Calculated properties

formula, space group, method, entropy of lattice vibrations at 50 K [J/(mol K)], entropy of lattice vibrations at 100 K [J/(mol K)], entropy of lattice vibrations at 200 K [J/(mol K)], entropy of lattice vibrations at 298 K [J/(mol K)], entropy of lattice vibrations at 600 K [J/(mol K)], entropy of lattice vibrations at 1000 K [J/(mol K)]
SrFe2O4, "P21/m, monoclinic", r2SCAN+U, 6.3, 29.4, 86.8, 137.9, 245.7, 331.8
Ba2InTiS5, "Cmc21, orthorhombic", r2SCAN+rVV10, 36.0, 106.2, 221.4, 301.5, 451.8, 565.2
Sn2(BF4)F3, Pnma, r2SCAN+rVV10, 51, 118, 219, 292, 443, 564
InAl2Sb3, "Cc, monoclinic", r2SCAN+rVV10, 34.2, 84.6, 162.6, 216.0, 316.2, 391.8